Simulation summary

compound & space group & functional & largest principal refractive index in the long-wavelength limit & effective single-oscillator energy [eV] \\
\hline
Tl2CdSnTe4 & I-42m & r2SCAN with the gap of HSE06, with independent particles & 3.39 & 3.4 \\